First-principles data

With r²SCAN+rVV10 with HSE06 band edges, we obtain for fluorine substituting for tellurium in MgCd3Te4 (Amm2) (2b site (0.5, 0, 0.12), under growth conditions most favorable to the defect) a defect formation energy ΔHD,q (q = +1, EF = EV) of 0.64 eV and a defect formation energy ΔHD,q (q = -1, EF = EV) of 3.23 eV.
With r²SCAN, we obtain for BiInO4 (P2/c) a main component Vzz of the EFG tensor at Bi of -13.7 ×10²¹ V/m², an EFG asymmetry parameter η at the Bi site of 0.59, a Bi NQCC (absolute value) of 140 MHz, a Bi NQR frequency ν_NQR (highest line) of 22.6 MHz, a main component Vzz of the EFG tensor at In of 4.37 ×10²¹ V/m² and an EFG asymmetry parameter η at the In site of 0.58.